First-principles data

Sr₇Ca₂Al₃O₁₂F₃ [#1]; r2SCAN; calculated energy band gap: 5.17 eV
EuCm₃V₄O₁₆ [#21]; HSE06; calculated energy band gap: 3.01 eV